Calculated properties

1. α-As2Te3 (C2/m): HSE06 + SOC Seebeck coefficient α (undoped, direction of maximum σ, T = 300 K) -457 uV/K, Seebeck coefficient α (undoped, direction of maximum σ, T = 600 K) -262 uV/K, Seebeck coefficient α (undoped, direction of maximum σ, T = 900 K) -192 uV/K, undoped Seebeck coefficient along the second-best conducting direction at 300 K 190 uV/K, undoped Seebeck coefficient along the second-best conducting direction at 600 K 44 uV/K, undoped Seebeck coefficient along the second-best conducting direction at 900 K -68 uV/K